When Ga1 In1 K2 Te4 (space group C2) is calculated with r2SCAN, the cell volume V is 1850 Å³, the number of formula units Z is 6 and the volume per atom is 38.55 Å³.

We ran PBE+D4 on hexagonal close-packed K (remark: doubtful: the cell may not be fully relaxed) and found that its unit-cell volume (2 atoms) is 145.3 Å³.